{"formula": "C3H2F3N3S", "sg": "P21/c, #14", "xc": "r2SCAN+rVV10", "conventional cell volume (48 atoms) [Å³]": 575.0}